crystal & symmetry & functional & volume [Å³ per atom] \\
\hline
CoIrPt4 & C2/m & r2SCAN & 14.6 \\